When PbAc2S4 in I-42d, #122 is calculated with r2SCAN+rVV10, the occupation n_3p per S atom is 4.6 and the mean energy of the filled sulfur 3p states measured from the valence band edge is -1.61 eV.
When BaCa7Mg5 in Imm2 is calculated with r2SCAN, the occupation n_5p per Ba atom is 6.0 and the occupied Ba 5p band centre relative to EF is -14.43 eV.
We ran r2SCAN+U on KBa2CoO4 in I4/mmm and found that its occupation n_3p per K atom is 5.9, its mean energy of the filled potassium 3p states measured from the valence band edge is -13.47 eV, its occupation n_5p per Ba atom is 5.9, its mean energy of the filled barium 5p states measured from the valence band edge is -11.59 eV, its occupation n_3d per Co atom is 7.0 and its mean energy of the filled cobalt 3d states measured from the valence band edge is -3.83 eV.
When Rh3Cu2Sb in P-3m1, #164 is calculated with r2SCAN, the occupation n_5p per Sb atom is 3.1 and the occupied Sb 5p band centre relative to EF is -5.12 eV.
When ScHf2Zn3 in P4/mmm is calculated with r2SCAN, the occupation n_3d per Sc atom is 2.2, the occupied Sc 3d band centre relative to EF is -1.54 eV, the occupation n_5d per Hf atom is 3.6, the occupied Hf 5d band centre relative to EF is -1.88 eV, the occupation n_3d per Zn atom is 9.9 and the occupied Zn 3d band centre relative to EF is -7.30 eV.
When TiNbVAl in F-43m, #216 is calculated with r2SCAN, the occupation n_3d per Ti atom is 2.8, the occupied Ti 3d band centre relative to EF is -1.44 eV, the occupation n_4d per Nb atom is 4.5, the occupied Nb 4d band centre relative to EF is -1.59 eV, the occupation n_3d per V atom is 3.8 and the occupied V 3d band centre relative to EF is -1.30 eV.
When Ba8Sb in I4/mmm, #139 is calculated with r2SCAN, the occupation n_5p per Ba atom is 6.0, the occupied Ba 5p band centre relative to EF is -14.75 eV, the occupation n_5s per Sb atom is 1.9, the occupied Sb 5s band centre relative to EF is -8.88 eV, the occupation n_5p per Sb atom is 4.9 and the occupied Sb 5p band centre relative to EF is -2.13 eV.
When CaLa5Au6 in Immm is calculated with r2SCAN, the occupation n_5d per La atom is 2.3, the occupied La 5d band centre relative to EF is -2.43 eV, the occupation n_4f per La atom is 0.2, the occupied La 4f band centre relative to EF is -2.18 eV, the occupation n_5d per Au atom is 9.6 and the occupied Au 5d band centre relative to EF is -4.83 eV.
When Cd4Be3Si3O12Te in P-43n is calculated with r2SCAN, the occupation n_4d per Cd atom is 9.9, the mean energy of the filled cadmium 4d states measured from the valence band edge is -6.38 eV, the occupation n_3p per Si atom is 0.9, the mean energy of the filled silicon 3p states measured from the valence band edge is -4.00 eV, the occupation n_2p per O atom is 5.2 and the mean energy of the filled oxygen 2p states measured from the valence band edge is -2.56 eV.
We ran r2SCAN on CaAu2Si2 in P4/nmm, #129 and found that its occupation n_5d per Au atom is 9.6, its occupied Au 5d band centre relative to EF is -5.74 eV, its occupation n_3p per Si atom is 3.3 and its occupied Si 3p band centre relative to EF is -3.71 eV.
We ran r2SCAN on BaPdZn2Ga in P4/mmm, #123 and found that its occupation n_4s per Ga atom is 1.5, its occupied Ga 4s band centre relative to EF is -6.29 eV, its occupation n_4p per Ga atom is 2.7 and its occupied Ga 4p band centre relative to EF is -2.34 eV.
When C9H6N2O2S in P-1, #2 is calculated with r2SCAN+rVV10, the occupation n_2p per C atom is 2.5, the mean energy of the filled carbon 2p states measured from the valence band edge is -5.14 eV, the occupation n_1s per H atom is 0.7, the mean energy of the filled hydrogen 1s states measured from the valence band edge is -6.17 eV, the occupation n_2p per O atom is 4.6 and the mean energy of the filled oxygen 2p states measured from the valence band edge is -3.74 eV.
When Pt2InSi2 in C2/m is calculated with r2SCAN, the occupation n_5d per Pt atom is 9.0, the occupied Pt 5d band centre relative to EF is -4.59 eV, the occupation n_5s per In atom is 1.3, the occupied In 5s band centre relative to EF is -5.46 eV, the occupation n_5p per In atom is 1.8 and the occupied In 5p band centre relative to EF is -4.80 eV.
We ran r2SCAN on SrY2Ag in P4mm, #99 and found that its occupation n_4d per Y atom is 2.1, its occupied Y 4d band centre relative to EF is -1.07 eV, its occupation n_4d per Ag atom is 9.8 and its occupied Ag 4d band centre relative to EF is -5.10 eV.
When La2Te3 in R-3c, #167 is calculated with r2SCAN+rVV10, the occupation n_5d per La atom is 1.8, the occupation n_4f per La atom is 0.2, the mean energy of the filled lanthanum 4f states measured from the valence band edge is -0.75 eV, the occupation n_5s per Te atom is 1.7, the mean energy of the filled tellurium 5s states measured from the valence band edge is -9.67 eV and the occupation n_5p per Te atom is 4.6.
When V6MnGe in Pm-3, #200 is calculated with r2SCAN, the occupation n_4p per Ge atom is 3.2 and the occupied Ge 4p band centre relative to EF is -3.94 eV.